Calculated properties

Compound, Symmetry, Method, Result
Hf2 Sn1, "Fmmm, orthorhombic", MACE-MPA-0 (machine-learned potential), conventional cell volume 259.8 Å³; number of atoms in the cell 12
Ag1 Br6 Cs1 Pd1, "P312, trigonal", r2SCAN+rVV10, conventional cell volume (9 atoms) 328.3 Å³; volume per atom 36.48 Å³